Calculated properties

HSE06+D3 predicts that Na7AsS2 in I4/mmm has a calculated smallest direct band-gap energy E_g,dir of 1.57 eV, a calculated energy gap including spin-orbit interaction of 1.31 eV, a ρ of 2.38 g/cm^3 and a signed distance to the hull of all other phases (positive above) of 15 meV/atom.
DFT-HSE06 predicts that Li2PbI4 in C2/m has a calculated smallest direct band-gap energy E_g,dir of 3.13 eV, a calculated energy gap including spin-orbit interaction of 2.44 eV and a calculated minimum direct band gap with spin-orbit coupling of 2.44 eV.
DFT-HSE06 predicts that CH6MnN10 in P2_1/c has a calculated smallest direct band-gap energy E_g,dir of 4.15 eV.
DFT-HSE06 gives C20H36BrCuN4 in I-4m2 a calculated smallest direct band-gap energy E_g,dir of 4.75 eV and a calculated energy gap including spin-orbit interaction of 4.61 eV.
DFT-HSE06 predicts that CoInTaSe3 in P21/m has a calculated smallest direct band-gap energy E_g,dir of 0.79 eV.
DFT-HSE06 predicts that LaAcBiN in P4/nmm has a calculated smallest direct band-gap energy E_g,dir of 0.22 eV and a calculated energy gap including spin-orbit interaction of 0.00 eV.
DFT-HSE06 gives IrVO4 in I4_1md a calculated smallest direct band-gap energy E_g,dir of 0.75 eV, a ρ of 8.38 g/cm^3 and a signed distance to the hull of all other phases (positive above) of 24 meV/atom.
DFT-HSE06 predicts that HgBeTe2 in I-42d has a calculated smallest direct band-gap energy E_g,dir of 1.91 eV, a calculated energy gap including spin-orbit interaction of 1.60 eV and a calculated minimum direct band gap with spin-orbit coupling of 1.60 eV.
DFT-HSE06 predicts that GdTiTaO6 in Pna2_1 has a calculated smallest direct band-gap energy E_g,dir of 4.82 eV.
DFT-HSE06 predicts that Y2Se3 in C2/c has a calculated smallest direct band-gap energy E_g,dir of 2.13 eV, a calculated energy gap including spin-orbit interaction of 1.94 eV and a calculated minimum direct band gap with spin-orbit coupling of 2.12 eV.
DFT-HSE06 gives Na3Sr2EuBiAs2 in Amm2 a calculated smallest direct band-gap energy E_g,dir of 0.93 eV.
DFT-HSE06 predicts that Na2LiUCl6 in R3 has a calculated smallest direct band-gap energy E_g,dir of 3.41 eV.